Computed values

[r2SCAN meta-GGA] HfFeCoSn (F-43m, no. 216): volume = 15.2 A^3/atom
[r2SCAN meta-GGA] Sr3YAl8 (P3m1, no. 156), constrained to the Ca3YAl8 lattice: near-Fermi-level density of states (DOS, window half-width ≈ 0.4 eV) = 0.493 states/eV per atom
[r2SCAN meta-GGA] Pt5TlSi (P4/mmm, no. 123): plasma frequency ω_p = 4.60 eV, root mean square (RMS) electron velocity on the Fermi surface = 5.49 ×10⁵ m/s, ρ_0 × λ = 14.2 ×10⁻¹⁶ Ω m², ħω_p,min = 3.97 eV, largest principal value of ω_p = 4.89 eV, electrical resistivity times electron mean free path (ρ·λ) for transport along the best axis = 13.0 ×10⁻¹⁶ Ω m²
[r2SCAN+U] BaPrMn2O5 (P4/mmm): absorptive part of the interband relative permittivity at 0.5 eV = 0.00, absorptive part of the interband relative permittivity at 0.75 eV = 0.00, absorptive part of the interband relative permittivity at 1 eV = 0.01, absorptive part of the interband relative permittivity at 1.25 eV = 0.29, absorptive part of the interband relative permittivity at 1.5 eV = 0.22, absorptive part of the interband relative permittivity at 2 eV = 0.13